Rb2InBiCl6 (R3) | DFT (PBEsol) | cell volume (hexagonal axes, 30 atoms): 1028 Å³ | volume per atom: 34.25 Å³
beta-chromium heminitride | PET-OMat-S (machine-learned potential) | cell volume: 86.51 Å³ | number of formula units Z: 3